First-principles data

DFT-r2SCAN run on V8Pd [I4/mmm] finished: lowest optical phonon at the zone centre (negative if imaginary) = 144.6 cm⁻¹
rVV10 run on C6H4BCl3N2Te [#12] finished: lowest optical phonon at the zone centre (negative if imaginary) = 53.77 cm⁻¹
r²SCAN+D3(BJ) run on MoNbSe3Te [#156], ε_biax = -3% in the (0001) plane finished: lowest optical phonon at the zone centre (negative if imaginary) = 24.67 cm⁻¹
DFT-PBEsol run on ZnAg2Pd2 [#139] finished: lowest optical phonon at the zone centre (negative if imaginary) = 90.72 cm⁻¹
DFT-PBEsol run on MoWSi2C4 [#156] finished: lowest optical phonon at the zone centre (negative if imaginary) = 71.93 cm⁻¹
DFT-PBEsol run on Sc5Al3N8 [Immm] finished: lowest optical phonon at the zone centre (negative if imaginary) = 122.8 cm⁻¹
DFT (LDA) run on TiCuAl4 [I4/mmm] finished: lowest optical phonon at the zone centre (negative if imaginary) = 23.50 cm⁻¹
DFT-r2SCAN run on AgCNS [R3m] finished: lowest optical phonon at the zone centre (negative if imaginary) = 50.32 cm⁻¹
DFT-r2SCAN run on fluorite-type PtSn2 [Fm-3m] finished: lowest optical phonon at the zone centre (negative if imaginary) = 129.4 cm⁻¹
MACE-MPA-0 (machine-learned potential) run on InAl3N2P2 [P3m1], on the lattice of GaAl3N2P2 finished: lowest optical phonon at the zone centre (negative if imaginary) = 62.03 cm⁻¹
PET-OMAD-S (machine-learned potential) run on ordered MgSe0.5Te0.5 [#156] finished: lowest optical phonon at the zone centre (negative if imaginary) = 41.92 cm⁻¹, mean lattice thermal conductivity at 300 K = 6.900 W/(m K), lattice thermal conductivity across the c axis at 300 K = 7.286 W/(m K), lattice thermal conductivity along the c axis at 300 K = 6.127 W/(m K), mean lattice thermal conductivity at 300 K with a single isotope of each element = 7.161 W/(m K)
DFT-r2SCAN run on Ge5Si2C [Cmm2], at 12 GPa finished: lowest optical phonon at the zone centre (negative if imaginary) = 82.33 cm⁻¹